Task: estimate the PBEsol result for cubic Laves phase YFe₂.
Answer: conventional cell volume (Z = 8) 361.0 Å³

Q: What does PET-MAD-S 1.6 (machine-learned potential) give for silver tantalate (AgTaO₃) (space group R3̄c)?
A: The cell volume V (hexagonal axes) is 361.0 Å³, the number of atoms in the cell is 30 and the volume per atom is 12.03 Å³.

Q: What does PBE+U give for titania (TiO₂) (space group P3₁21)?
A: The cell volume is 158.0 Å³, the number of atoms in the cell is 9 and the volume per atom is 17.56 Å³.

Q: What does PBEsol give for SrMn₂O₄ (space group Ama2)?
A: The conventional cell volume (28 atoms) is 322.6 Å³.

Q: What does r2SCAN+U give for Li₅CoF₈ (space group Cmmm)?
A: The unit-cell volume is 264.6 Å³ and the number of formula units Z is 2.

Q: What does SevenNet-l3i5 (machine-learned potential) give for Zr₄C₂NO (space group P1̄)?
A: The unit cell volume (16 atoms) is 203.5 Å³ and the volume per atom is 12.72 Å³.

Task: estimate the PBE result for RbTmS₂ (space group R3̄m).
Answer: conventional cell volume (hexagonal axes) 322.8 Å³, number of formula units Z 3 and volume per atom 26.90 Å³

Task: estimate the MACE-MPA-0 (machine-learned potential) result for Co₄TaZrSi₄ (space group C2/m).
Answer: unit cell volume 259.5 Å³ and number of atoms in the cell 20

Q: What does r2SCAN give for Cr₃GaN (space group P4̄m2)?
A: The volume of the unit cell is 62.70 Å³ and the number of formula units Z is 1.

Q: What does r2SCAN give for Mg3CuZn2Sn3 (space group P3m1)?
A: The unit-cell volume (9 atoms) is 187.7 Å³.

Q: What does r2SCAN give for Lu₆TeO₁₂ (space group R3̄)?
A: The unit cell volume (hexagonal axes, Z = 3) is 738.1 Å³.

Q: What does LDA give for SnGe3S4 (space group Pm)?
A: The cell volume (8 atoms) is 159.4 Å³.